First-principles data

Rb2Fe(SO4)2·6H2O (P21/c) by r2SCAN+U → gap slope with pressure -5.7 meV/GPa, calculated gap slope with log volume 0.15 eV, calculated least direct gap slope with log volume 0.15 eV, log moment slope with log volume 0.00, hydrostatic bulk modulus 25.9 GPa
NiCuBaF₇ (C2) by r2SCAN+U → gap slope with pressure -19.6 meV/GPa, calculated gap slope with log volume 1.36 eV, calculated least direct gap slope with log volume 1.38 eV, log moment slope with log volume 0.03, hydrostatic bulk modulus 69.5 GPa
Ba₃BiB₃O₉ (R-3) by DFT (r2SCAN) → gap slope with pressure 1.9 meV/GPa, calculated gap slope with log volume -0.14 eV, calculated least direct gap slope with log volume -0.22 eV, hydrostatic bulk modulus 73.0 GPa
HgAgCs₂Cl₆ (I4/mmm) by r2SCAN+rVV10 → gap slope with pressure -205 meV/GPa, calculated gap slope with log volume 4.47 eV, calculated least direct gap slope with log volume 2.49 eV, log moment slope with log volume 3.39, hydrostatic bulk modulus 21.7 GPa
C₁₂H₁₀Cl₂HgN₄ (P-1) by r2SCAN+rVV10 → gap slope with pressure -154 meV/GPa, calculated gap slope with log volume 2.14 eV, calculated least direct gap slope with log volume 1.82 eV, hydrostatic bulk modulus 13.9 GPa
Ge₂OF₄ (Cc) by r2SCAN+rVV10 → gap slope with pressure -189 meV/GPa, calculated gap slope with log volume 2.10 eV, calculated least direct gap slope with log volume 1.69 eV, hydrostatic bulk modulus 11.1 GPa
Ca₂P₂S₆ (P2₁/c) by DFT (r2SCAN) → gap slope with pressure -12.6 meV/GPa, calculated gap slope with log volume 0.47 eV, calculated least direct gap slope with log volume 0.14 eV, hydrostatic bulk modulus 36.9 GPa
SnCdCu₂Se₂S₂ (Fmm2) by DFT (r2SCAN) → gap slope with pressure 30.1 meV/GPa, calculated gap slope with log volume -1.97 eV, calculated least direct gap slope with log volume -1.97 eV, hydrostatic bulk modulus 65.6 GPa
LaV3O9 (C2221) by DFT (r2SCAN) → gap slope with pressure 6.5 meV/GPa, calculated gap slope with log volume -0.24 eV, calculated least direct gap slope with log volume -0.49 eV, hydrostatic bulk modulus 36.7 GPa
mottramite (PbCuVO₅H) by DFT (r2SCAN) → gap slope with pressure -31.5 meV/GPa, calculated gap slope with log volume 2.45 eV, calculated least direct gap slope with log volume 2.23 eV, log moment slope with log volume 0.08, hydrostatic bulk modulus 77.9 GPa
RbBa2ReN4 (P21) by DFT (r2SCAN) → gap slope with pressure 21.0 meV/GPa, calculated gap slope with log volume -1.06 eV, hydrostatic bulk modulus 50.3 GPa
AlGaBiSe₄ (P4/nnc) by r2SCAN+rVV10 → gap slope with pressure -48.9 meV/GPa, calculated gap slope with log volume 1.21 eV, calculated least direct gap slope with log volume 0.62 eV, hydrostatic bulk modulus 24.8 GPa
ordered CuIn₀.₅Ga₀.₅O₂ (P-3m1) by DFT (r2SCAN) → gap slope with pressure 24.2 meV/GPa, calculated gap slope with log volume -3.46 eV, calculated least direct gap slope with log volume -4.19 eV, hydrostatic bulk modulus 143 GPa
SnBaB₁₂ (Fm-3m) by DFT (r2SCAN) → gap slope with pressure -17.4 meV/GPa, calculated gap slope with log volume 2.67 eV, calculated least direct gap slope with log volume 2.67 eV, hydrostatic bulk modulus 153 GPa
C₂₅H₃₁O₂Rh (P1) by r2SCAN+rVV10 → gap slope with pressure -36.0 meV/GPa, calculated gap slope with log volume 0.45 eV, calculated least direct gap slope with log volume 0.45 eV, hydrostatic bulk modulus 12.4 GPa
WVMg₂O₆ (P2₁/c) by r2SCAN+U → gap slope with pressure -5.9 meV/GPa, calculated gap slope with log volume 1.09 eV, calculated least direct gap slope with log volume -0.89 eV, log moment slope with log volume 0.21, hydrostatic bulk modulus 185 GPa
YGeF₇ (P2₁/c) by DFT (r2SCAN) → gap slope with pressure 75.3 meV/GPa, calculated gap slope with log volume -4.72 eV, calculated least direct gap slope with log volume -4.72 eV, hydrostatic bulk modulus 62.7 GPa
LaS2 (Pnma) by DFT (r2SCAN) → gap slope with pressure -35.4 meV/GPa, calculated gap slope with log volume 2.51 eV, calculated least direct gap slope with log volume 3.58 eV, hydrostatic bulk modulus 70.8 GPa
YB5O9 (P21/c) by DFT (r2SCAN) → gap slope with pressure 83.0 meV/GPa, calculated gap slope with log volume -7.58 eV, calculated least direct gap slope with log volume -7.32 eV, hydrostatic bulk modulus 91.4 GPa
Ag₃Sc₃Sb₄ (I-43d) by DFT (r2SCAN) → gap slope with pressure -1.1 meV/GPa, calculated gap slope with log volume 0.09 eV, calculated least direct gap slope with log volume -1.21 eV, hydrostatic bulk modulus 77.5 GPa
VCrInF₆ (P312) by r2SCAN+U → gap slope with pressure -8.6 meV/GPa, calculated gap slope with log volume 0.32 eV, calculated least direct gap slope with log volume -0.19 eV, log moment slope with log volume 0.01, hydrostatic bulk modulus 36.9 GPa
MoCa₃O₆ (P2₁/c) by DFT (r2SCAN) → gap slope with pressure 11.1 meV/GPa, calculated gap slope with log volume -1.45 eV, calculated least direct gap slope with log volume -0.77 eV, hydrostatic bulk modulus 130 GPa
C₄H₁₂CuN₁₀O₂ (P2₁/c) by r2SCAN+rVV10 → gap slope with pressure -188 meV/GPa, calculated gap slope with log volume 3.45 eV, calculated least direct gap slope with log volume 3.31 eV, hydrostatic bulk modulus 18.4 GPa
Ni₅P₆TeO₂₄ (R3) by r2SCAN+U → gap slope with pressure 9.0 meV/GPa, calculated gap slope with log volume -1.05 eV, calculated least direct gap slope with log volume -1.05 eV, log moment slope with log volume 0.58, hydrostatic bulk modulus 116 GPa
CrKF₆ (R-3) by r2SCAN+U → gap slope with pressure -30.7 meV/GPa, calculated gap slope with log volume 0.62 eV, calculated least direct gap slope with log volume 0.62 eV, log moment slope with log volume 0.01, hydrostatic bulk modulus 20.3 GPa
MgRb₂H₄ (Pnma) by DFT (r2SCAN) → gap slope with pressure 70.1 meV/GPa, calculated gap slope with log volume -0.95 eV, calculated least direct gap slope with log volume -0.45 eV, hydrostatic bulk modulus 13.6 GPa
PaNa₃F₈ (I4/mmm) by DFT (r2SCAN) → gap slope with pressure 25.2 meV/GPa, calculated gap slope with log volume -1.24 eV, calculated least direct gap slope with log volume -1.27 eV, hydrostatic bulk modulus 49.1 GPa
C₈H₁₀BLiO₁₀ (P-1) by r2SCAN+rVV10 → gap slope with pressure -48.7 meV/GPa, calculated gap slope with log volume 0.57 eV, calculated least direct gap slope with log volume 0.67 eV, hydrostatic bulk modulus 11.8 GPa
CaPdPt2O6 (Cmmm) by DFT (r2SCAN) → gap slope with pressure 16.2 meV/GPa, calculated gap slope with log volume -3.26 eV, calculated least direct gap slope with log volume -3.25 eV, hydrostatic bulk modulus 201 GPa
ScInS3 (Cmc21) by r2SCAN+rVV10 → gap slope with pressure -84.5 meV/GPa, calculated gap slope with log volume 2.95 eV, calculated least direct gap slope with log volume 2.46 eV, hydrostatic bulk modulus 34.9 GPa
ZnBa₂AsP (Pmmn) by r2SCAN+rVV10 → gap slope with pressure -12.4 meV/GPa, calculated gap slope with log volume 0.54 eV, calculated least direct gap slope with log volume -0.02 eV, hydrostatic bulk modulus 43.6 GPa
C16H10N4 (C2) by r2SCAN+rVV10 → gap slope with pressure -127 meV/GPa, calculated gap slope with log volume 1.80 eV, calculated least direct gap slope with log volume 1.80 eV, hydrostatic bulk modulus 14.2 GPa